First-principles data

* trigonal Sc3PdPt2 (P-3m1, trigonal): DFT (r2SCAN) Sc 3d partial density of states at the Fermi level per eV per Sc atom 0.55, Pd 4d partial density of states at the Fermi level per eV per Pd atom 0.24, Pt 5d partial density of states at the Fermi level per eV per Pt atom 0.21
* tetragonal Ca2ZrPt3Si4 (P-4m2, tetragonal): DFT (r2SCAN) Ca 3d partial density of states at the Fermi level per eV per Ca atom 0.20, Zr 4d partial density of states at the Fermi level per eV per Zr atom 0.72, Pt 5d partial density of states at the Fermi level per eV per Pt atom 0.23, Si 3p partial density of states at the Fermi level per eV per Si atom 0.29
* tetragonal MoFe2Ni9 (P4/mmm, tetragonal): DFT (r2SCAN) Mo 4d partial density of states at the Fermi level per eV per Mo atom 1.22, Fe 3d partial density of states at the Fermi level per eV per Fe atom 0.27, Ni 3d partial density of states at the Fermi level per eV per Ni atom 0.58
* tetragonal Au2PtAl (P4mm, tetragonal): DFT (r2SCAN) Au 5d partial density of states at the Fermi level per eV per Au atom 0.081, Pt 5d partial density of states at the Fermi level per eV per Pt atom 0.27, Al 3p partial density of states at the Fermi level per eV per Al atom 0.24
* HfCo2Ni (P4/mmm): DFT (r2SCAN) Hf 5d partial density of states at the Fermi level per eV per Hf atom 0.20, Co 3d partial density of states at the Fermi level per eV per Co atom 0.78, Ni 3d partial density of states at the Fermi level per eV per Ni atom 0.13
* hexagonal Ag6Zn6In (P6/mmm, hexagonal): DFT (r2SCAN) Ag 4d partial density of states at the Fermi level per eV per Ag atom 0.034, Zn 3d partial density of states at the Fermi level per eV per Zn atom 0.005, In 5s partial density of states at the Fermi level per eV per In atom 0.11, In 5p partial density of states at the Fermi level per eV per In atom 0.42
* YScAg4 (P4/mmm): DFT (r2SCAN) Y 4d partial density of states at the Fermi level per eV per Y atom 0.63, Sc 3d partial density of states at the Fermi level per eV per Sc atom 0.70, Ag 4d partial density of states at the Fermi level per eV per Ag atom 0.024
* orthorhombic Y4PdSi3 (Pmm2, orthorhombic): DFT (r2SCAN) Y 4d partial density of states at the Fermi level per eV per Y atom 0.69, Pd 4d partial density of states at the Fermi level per eV per Pd atom 0.16, Si 3p partial density of states at the Fermi level per eV per Si atom 0.22
* orthorhombic ordered Ta1.5Nb0.5Ru (Cmmm, orthorhombic): DFT (r2SCAN) Ta 5d partial density of states at the Fermi level per eV per Ta atom 0.31, Nb 4d partial density of states at the Fermi level per eV per Nb atom 0.42, Ru 4d partial density of states at the Fermi level per eV per Ru atom 0.27
* orthorhombic Y6Mg5Al (Cmmm, orthorhombic): DFT (r2SCAN) Y 4d partial density of states at the Fermi level per eV per Y atom 1.50, Al 3p partial density of states at the Fermi level per eV per Al atom 0.33
* tetragonal V2PdPt9 (P4/mmm, tetragonal): DFT (r2SCAN) V 3d partial density of states at the Fermi level per eV per V atom 1.19, Pd 4d partial density of states at the Fermi level per eV per Pd atom 0.67, Pt 5d partial density of states at the Fermi level per eV per Pt atom 0.84
* monoclinic Y4Pt5Zn (C2/m, monoclinic): DFT (r2SCAN) Y 4d partial density of states at the Fermi level per eV per Y atom 0.59, Pt 5d partial density of states at the Fermi level per eV per Pt atom 0.13, Zn 3d partial density of states at the Fermi level per eV per Zn atom 0.014